First-principles data

formula; space group; method; result
Mg5ZnO6; R3; LDA; "unit-cell volume (hexagonal axes) 412.8 Å³; number of formula units Z 3"
rhombohedral Y2Pt6Cu11; R-3m; r2SCAN; "unit-cell volume (hexagonal axes) 828.2 Å³; number of atoms in the cell 57"